Calculated properties

Formula & Functional & Mass per unit volume [g cm⁻³] & Atomic number density [atoms/nm³] & Mean coordination number \\
\hline
amorphous arsenic-tellurium-sulfur (40 at.% As, 48.6 at.% Te and 11.4 at.% S) & a learned potential & 5.057 & 31.842 & 2.529 \\